Computed values

Task: estimate the r2SCAN result for Ti3Ta2Nb3 (space group Immm).
Answer: field gradient Vzz (Ta) 9.84 ×10²¹ V/m², field gradient's asymmetry (Ta) 0.32, quadrupole coupling size (Ta) 754 MHz and highest NQR line (Ta) 160 MHz

Task: estimate the r2SCAN result for Na3SbO4 (space group P2/c).
Answer: gap slope with pressure 61.1 meV/GPa, calculated gap slope with log volume -4.72 eV, calculated least direct gap slope with log volume -4.72 eV and hydrostatic bulk modulus 77.2 GPa

Q: What does PBEsol give for CaIrInSn intermetallic (space group Cmc2₁) (at a pressure of 2 GPa)?
A: The density of states within about 0.2 eV of the Fermi level is 0.455 states/eV per atom.

Q: What does r2SCAN give for Zr₃IrPt₂Al₃ intermetallic (space group P-62m)?
A: The field gradient Vzz (Zr) is -3.72 ×10²¹ V/m², the field gradient's asymmetry (Zr) is 0.70, the quadrupole coupling size (Zr) is 15.8 MHz, the highest NQR line (Zr) is 4.40 MHz, the field gradient Vzz (Al) is -1.38 ×10²¹ V/m² and the field gradient's asymmetry (Al) is 0.72.

Q: What does r2SCAN give for TaMn₂GeC₂ (space group P6₃/mmc)?
A: The shear modulus is 102 GPa and the Young's modulus is 245 GPa.

Q: What does r2SCAN give for the (1 0 0) face of ordered Cd₀.₂Zn₀.₈Se₀.₈S₀.₂ (space group Imm2) (outermost layer CdZn₄Se₄S, subsurface CdZn₄Se₄S)?
A: The surface energy is 0.43 J/m2.

Task: estimate the r2SCAN result for Mg₂PtSn intermetallic (space group P6₃/mmc).
Answer: nearest neighbours (Pt–Sn) 2.66 Å and nearest neighbours (Mg–Pt) 2.76 Å

Q: What does MACE-MPA-0 (machine-learned potential) give for scandium aluminum oxide (ScAlO₃) (space group Pm-3m)?
A: The formation energy is -3.00 eV/atom.

Q: What does r2SCAN give for Ba₁₂Sr₃Mg intermetallic (space group P4/mmm)?
A: The calculated band gap is 0.00 eV.

Q: What does PBEsol + SOC give for Y3NiPt2Zn3 (space group P-62m)?
A: The resistivity rise at 300 K is 0.35 % per K, the resistivity at 77 K is 9.9 μΩ cm, the resistivity of 8nm wire along best of three axes at 300 K is 36 μΩ cm, the current weighted mean free path at 300 K is 3.7 nm, the Drude lifetime at 300 K is 7.4 fs and the electronic thermal conductivity by Wiedemann Franz at 300 K is 14 W/(m K).

Q: What does r2SCAN with HSE06 band edges give for a ScSi contact on Si(100), with Mg segregated at the interface (remark: this method failed its lab check)?
A: The electron barrier is 0.30 eV and the hole barrier is 0.82 eV.

Task: estimate the r2SCAN+rVV10 result for Bi₃SbS₆ (space group P2₁/m).
Answer: electron mass (along b) 0.15 m_e, electron mass (at 11° from [101]) 0.58 m_e and electron mass (at 11° from [10−1]) 1.1 m_e

Task: estimate the r2SCAN result for PtAu₂Zn intermetallic (space group P4mm).
Answer: unscreened plasma energy of free electrons 7.41 eV, least unscreened plasma energy over polarisations 7.17 eV, plasmonic quality −ε1/ε2 at 633 nm 1.0, sunlight absorbed by an opaque piece 28 %, daylight through a 10 nm film 36 % and width of hyperbolic range 0.00 eV

Q: What does r2SCAN give for TiGa₂Al intermetallic (space group I-4m2)?
A: The plasma frequency is 4.72 eV, the rms Fermi velocity is 6.24 ×10⁵ m/s, the resistivity times mean free path is 14.3 ×10⁻¹⁶ Ω m², the lowest plasma frequency is 4.35 eV, the highest plasma frequency is 4.89 eV and the resistivity times mean free path along best axis is 13.7 ×10⁻¹⁶ Ω m².

Task: estimate the r2SCAN result for HfNi5 (space group F-43m).
Answer: density 10.81 g/cm³, energy above competing phases 19 meV/atom, cohesive energy 5.25 eV/atom and states at Fermi level 0.71 per eV per atom

Q: What does r2SCAN+rVV10 give for tantalum iridium sulfide (Ta₂IrS₆) (space group C2/m)?
A: The colour CIELAB (L*) is 62, the colour CIELAB (a*) is 1, the colour CIELAB (b*) is -7 and the colour CIELAB (C*) is 7.

Q: What does r2SCAN give for Ti₂V₂Mo₃ intermetallic (space group R-3m)?
A: The magnetic moment is 0.45 μB/atom.

Task: estimate the BEEF-vdW result for ordered ZnS₀.₆Se₀.₂Te₀.₂ (space group R3m) (+3% equibiaxial strain in (10-10)).
Answer: energy relative to the unstrained cell 12.61 meV/atom and mean in-plane stress, positive in tension 2.919 GPa

Q: What does HSE06 give for SnSb₂O₆ (space group C2/c)?
A: The calculated band gap is 0.33 eV.

Q: What does r2SCAN + SOC give for free holes in KLaSi(CN₂)₄ (space group P2₁2₁2)?
A: The highest power factor over relaxation time (300 K) is 8.9 ×10¹⁰ W/(m K² s), the highest power factor over relaxation time (600 K) is 13 ×10¹⁰ W/(m K² s) and the highest power factor over relaxation time (900 K) is 13 ×10¹⁰ W/(m K² s).

Task: estimate the r2SCAN+rVV10 result for Ba₂Ni intermetallic (space group C2/m).
Answer: plasma frequency 1.43 eV, rms Fermi velocity 2.07 ×10⁵ m/s, resistivity times mean free path 54.9 ×10⁻¹⁶ Ω m², lowest plasma frequency 1.15 eV, highest plasma frequency 1.63 eV and resistivity times mean free path along best axis 41.6 ×10⁻¹⁶ Ω m²

Task: estimate the r2SCAN result for B3 AlP.
Answer: isochoric specific heat at 298 K 0.705 J/(g K)

Q: What does r2SCAN+rVV10 with HSE06 band edges give for antisite Te on the Cd sublattice (Te_Cd) in ordered Mg₀.₂₅Cd₀.₇₅Te (space group I-42m) (crystallographic site 4d, (x, y, z) = (0, 0.5, 0.25))?
A: The emission width at 300 K (electron capture at charge +1) is 0.38 eV.

Q: What does r2SCAN give for strontium gallium silicide (SrGaSi) (space group P6₃/mmc)?
A: The states at the Fermi level is 0.34 per eV per atom.